InSbS4 [P2/m], temperature: 300
functional: Boltzmann equation in the hybrid HSE06+D3
HSE06-BTE ⟨κ_l⟩ at 300 K: 8.41 W m⁻¹ K⁻¹
smallest principal value of the HSE06 BTE lattice thermal conductivity tensor at 300 K: 2.39 W m⁻¹ K⁻¹
ratio of maximum to minimum directional lattice thermal conductivity at 300 K from the Boltzmann transport equation with HSE06: 4.98
mode-averaged relative phonon linewidth ⟨Γ/ω⟩ (HSE06 + BTE, 300 K): 2.06 %
relative coherence contribution to the lattice thermal conductivity at 300 K (BTE, HSE06): 1.85 %